First-principles data

[r2SCAN+rVV10] amorphous Sb3Se2 (remark: a learned potential made the glass; this method failed its lab check; its conductivities tend to be low): harmonic (Allen-Feldman) thermal conductivity at 600 K = 0.183 W m-1 K-1
[r2SCAN+rVV10] amorphous Sb-Te-Ge-Se (26 at.% Te, 10 at.% Ge and 9 at.% Se, balance Sb) (remark: a learned potential made the glass; this method failed its lab check; its conductivities tend to be low): harmonic (Allen-Feldman) thermal conductivity at 100 K = 0.145 W m-1 K-1, harmonic (Allen-Feldman) thermal conductivity at 150 K = 0.151 W m-1 K-1, harmonic (Allen-Feldman) thermal conductivity at 200 K = 0.153 W m-1 K-1, harmonic (Allen-Feldman) thermal conductivity at 250 K = 0.154 W m-1 K-1, harmonic (Allen-Feldman) thermal conductivity at 400 K = 0.155 W m-1 K-1, harmonic (Allen-Feldman) thermal conductivity at 500 K = 0.156 W m-1 K-1
[r2SCAN+rVV10] amorphous tantalum bismuth aluminum oxide (Ta0.61Bi0.29Al0.1O2.11) (remark: a learned potential made the glass; this method failed its lab check; its conductivities tend to be low): harmonic (Allen-Feldman) thermal conductivity at 600 K = 0.729 W m-1 K-1
[r2SCAN+rVV10] amorphous hafnium strontium scandium oxide (Hf0.6Sr0.35Sc0.05O1.625) (remark: a learned potential made the glass; this method failed its lab check; its conductivities tend to be low): harmonic (Allen-Feldman) thermal conductivity at 100 K = 0.378 W m-1 K-1, harmonic (Allen-Feldman) thermal conductivity at 150 K = 0.501 W m-1 K-1, harmonic (Allen-Feldman) thermal conductivity at 200 K = 0.589 W m-1 K-1, harmonic (Allen-Feldman) thermal conductivity at 250 K = 0.651 W m-1 K-1, harmonic (Allen-Feldman) thermal conductivity at 400 K = 0.748 W m-1 K-1, harmonic (Allen-Feldman) thermal conductivity at 500 K = 0.777 W m-1 K-1
[r2SCAN+rVV10] amorphous Zr19.1Al12.6Hf4.5Y4.5O32.7N26.7 (remark: a learned potential made the glass; this method failed its lab check; its conductivities tend to be low): harmonic (Allen-Feldman) thermal conductivity at 100 K = 0.427 W m-1 K-1, harmonic (Allen-Feldman) thermal conductivity at 150 K = 0.611 W m-1 K-1, harmonic (Allen-Feldman) thermal conductivity at 200 K = 0.750 W m-1 K-1, harmonic (Allen-Feldman) thermal conductivity at 250 K = 0.851 W m-1 K-1, harmonic (Allen-Feldman) thermal conductivity at 400 K = 1.02 W m-1 K-1, harmonic (Allen-Feldman) thermal conductivity at 500 K = 1.07 W m-1 K-1
[r2SCAN+rVV10] amorphous hafnium lanthanum tantalum oxide (Hf0.55La0.36Ta0.09O1.865) (remark: a learned potential made the glass; this method failed its lab check; its conductivities tend to be low): harmonic (Allen-Feldman) thermal conductivity at 100 K = 0.400 W m-1 K-1, harmonic (Allen-Feldman) thermal conductivity at 150 K = 0.537 W m-1 K-1, harmonic (Allen-Feldman) thermal conductivity at 200 K = 0.637 W m-1 K-1, harmonic (Allen-Feldman) thermal conductivity at 250 K = 0.708 W m-1 K-1, harmonic (Allen-Feldman) thermal conductivity at 400 K = 0.818 W m-1 K-1, harmonic (Allen-Feldman) thermal conductivity at 500 K = 0.850 W m-1 K-1
[r2SCAN+rVV10] amorphous Si30.8Al11.4O15.6N42.2 (remark: a learned potential made the glass; this method failed its lab check; its conductivities tend to be low): harmonic (Allen-Feldman) thermal conductivity at 100 K = 0.504 W m-1 K-1, harmonic (Allen-Feldman) thermal conductivity at 150 K = 0.822 W m-1 K-1, harmonic (Allen-Feldman) thermal conductivity at 200 K = 1.07 W m-1 K-1, harmonic (Allen-Feldman) thermal conductivity at 250 K = 1.25 W m-1 K-1, harmonic (Allen-Feldman) thermal conductivity at 400 K = 1.57 W m-1 K-1, harmonic (Allen-Feldman) thermal conductivity at 500 K = 1.68 W m-1 K-1
[r2SCAN+rVV10] amorphous Si-P-O (cation ratio Si:P = 94:6) (remark: a learned potential made the glass; this method failed its lab check; its conductivities tend to be low): harmonic (Allen-Feldman) thermal conductivity at 600 K = 1.09 W m-1 K-1
[r2SCAN+rVV10] amorphous silicon barium oxide (Si0.72Ba0.28O1.72) (remark: a learned potential made the glass; this method failed its lab check; its conductivities tend to be low): harmonic (Allen-Feldman) thermal conductivity at 600 K = 0.741 W m-1 K-1
[r2SCAN+rVV10] amorphous Se-Sb-Te-S (14 at.% Sb, 13 at.% Te and 9 at.% S, balance Se) (remark: a learned potential made the glass; this method failed its lab check; its conductivities tend to be low): harmonic (Allen-Feldman) thermal conductivity at 600 K = 0.141 W m-1 K-1
[r2SCAN+rVV10] amorphous Zr34.8Ba3.9O36.8N24.5 (remark: a learned potential made the glass; this method failed its lab check; its conductivities tend to be low): harmonic (Allen-Feldman) thermal conductivity at 100 K = 0.450 W m-1 K-1, harmonic (Allen-Feldman) thermal conductivity at 150 K = 0.626 W m-1 K-1, harmonic (Allen-Feldman) thermal conductivity at 200 K = 0.750 W m-1 K-1, harmonic (Allen-Feldman) thermal conductivity at 250 K = 0.836 W m-1 K-1, harmonic (Allen-Feldman) thermal conductivity at 400 K = 0.969 W m-1 K-1, harmonic (Allen-Feldman) thermal conductivity at 500 K = 1.01 W m-1 K-1
[r2SCAN+rVV10] amorphous Al64Y36 oxide (remark: a learned potential made the glass; this method failed its lab check; its conductivities tend to be low): harmonic (Allen-Feldman) thermal conductivity at 100 K = 0.461 W m-1 K-1, harmonic (Allen-Feldman) thermal conductivity at 150 K = 0.672 W m-1 K-1, harmonic (Allen-Feldman) thermal conductivity at 200 K = 0.829 W m-1 K-1, harmonic (Allen-Feldman) thermal conductivity at 250 K = 0.943 W m-1 K-1, harmonic (Allen-Feldman) thermal conductivity at 400 K = 1.13 W m-1 K-1, harmonic (Allen-Feldman) thermal conductivity at 500 K = 1.19 W m-1 K-1